Sr2MgS3 (space group #164); PET-OMat-S (machine-learned potential); conventional cell volume: 145.6 Å³; number of atoms in the cell: 6